crystal & symmetry & functional & remark & result \\
\hline
MnMoN2 & P-6m2 & HSEsol & - & magnetic moment 0.00 μB per formula unit \\
WMn2Pt & P4/mmm & PBEsol+SOC & another spin order may be lower & net magnetic moment 1.90 μB/formula unit \\